First-principles data

| compound | space group | case | method | upper cut-off frequency enclosing 50% of the integrated spectral thermal conductivity κ(ω) [cm-1] | upper cut-off frequency enclosing 90% of the integrated spectral thermal conductivity κ(ω) [cm-1] |
|---|---|---|---|---|---|
| monoclinic Cl4 Nb1 | C2/m | at 300 K | r²SCAN+rVV10 | 52 | 167 |
| AcBr3 | P63/m | at 300 K | r²SCAN+rVV10 | 33 | 103 |